{"formula": "LiFeGaF6", "sg": "P42nm", "xc": "r2SCAN+U shifted to the HSE06 gap", "refractive index perpendicular to the c axis at 589 nm": 1.49, "index of refraction along c at a wavelength of 589 nm": 1.51}
{"formula": "Ti2MoSi", "sg": "No. 40", "xc": "GGA-PBEsol", "remark": "doubtful", "electron-phonon resistivity at 300 K [μΩ-cm]": 107.8}
{"formula": "LiBa2EuCu4O8", "sg": "No. 38", "xc": "r²SCAN", "magnetic moment [μ_B/atom]": 0.00}
{"formula": "AuSb2Se", "sg": "Pmmm", "xc": "r²SCAN", "position of the reflectivity dip [nm]": 630, "minimum reflectance of the dip [%]": 69}